Boltzmann equation in r2SCAN gives SrBeSbF in P4/nmm (temperature: 300) a Tr(κL)/3 at room temperature from DFT (r2SCAN) and the Boltzmann transport equation of 6.21 W/(m K), a lowest directional κL at room temperature (r2SCAN) of 3.56 W/(m K), a κph anisotropy (most conductive over least conductive direction) at room temperature in r2SCAN of 2.1, an average frequency-normalised phonon broadening at room temperature at the r2SCAN level of 1.7 % and a r2SCAN BTE coherent share of κ_lat at room temperature of 2.13 %.
Boltzmann equation in r2SCAN+rVV10 predicts that As2Te2Se in P2_1/c (temperature: 300) has a Tr(κL)/3 at room temperature from DFT (r2SCAN) and the Boltzmann transport equation of 0.83 W/(m K), a lattice contribution to the thermal conductivity along the least conducting axis at room temperature, calculated by solving the BTE with the r²SCAN functional of 0.52 W/(m K), a ratio of κL in the most conductive direction to that in the least conductive at room temperature (Boltzmann transport, r²SCAN) of 2.23, a r2SCAN BTE mode-averaged phonon linewidth normalized by frequency at room temperature of 1.77 % and a r2SCAN BTE coherent share of κ_lat at room temperature of 11.68 %.
Boltzmann equation in r2SCAN predicts that ZnAl2GeSb4 in I-42m (temperature: 300) has a Tr(κL)/3 at room temperature from DFT (r2SCAN) and the Boltzmann transport equation of 26.46 W/(m K), a lattice contribution to the thermal conductivity along the least conducting axis at room temperature, calculated by solving the BTE with the r²SCAN functional of 26.35 W/(m K), a ratio of κL in the most conductive direction to that in the least conductive at room temperature (Boltzmann transport, r²SCAN) of 1.01, a r2SCAN BTE mode-averaged phonon linewidth normalized by frequency at room temperature of 0.50 % and a r2SCAN BTE coherent share of κ_lat at room temperature of 0.30 %.
Boltzmann equation in r2SCAN+rVV10 predicts that ZrSe2 in P-3m1 (temperature: 300) has a Tr(κL)/3 at room temperature from DFT (r2SCAN) and the Boltzmann transport equation of 8.10 W/(m K), a lattice contribution to the thermal conductivity along the least conducting axis at room temperature, calculated by solving the BTE with the r²SCAN functional of 2.22 W/(m K), a ratio of κL in the most conductive direction to that in the least conductive at room temperature (Boltzmann transport, r²SCAN) of 4.98, a r2SCAN BTE mode-averaged phonon linewidth normalized by frequency at room temperature of 1.80 % and a r2SCAN BTE coherent share of κ_lat at room temperature of 1.00 %.